CrTe (Fm-3m) by r2SCAN+rVV10 => total magnetic moment per formula unit 4.0 μB
NiVF6 (R-3) by r2SCAN+rVV10 (remark: not the ground state) => total magnetic moment per formula unit 3.00 μB